Within HSE06, the Ga-Ta pair (GaZr–TaZr) in m-ZrO2 (remark: the host may rearrange around Ga_Zr–Ta_Zr(+2); shallow levels aren't counted) is found to have a highest stable charge state of 2 e.
Within HSE06, the Cl-H pair (Cl_O–H_i) in monoclinic Ga2O3 (remark: shallow levels aren't counted) is found to have a highest stable charge state of 2 e and a minimum stable defect charge q of 0 e.
Within HSE06, Be on Si's site next to Ti on Si's site in 4H-SiC (P63mc) (remark: shallow levels aren't counted) is found to have a highest stable charge state of 0 e and a minimum stable defect charge q of -2 e.
The Si-H pair (Si_Hf–H_i) in ferroelectric orthorhombic HfO2 was studied in HSE06 (remark: shallow levels aren't counted), where its highest stable charge state equals 1 e and its minimum stable defect charge q equals -1 e.